r2SCAN+rVV10 run on BeRe₂O₈ (beryllium perrhenate) (space group P-3m1) finished: quadrupole coupling size (Re) = 50.0 MHz, highest NQR line (Re) = 15.0 MHz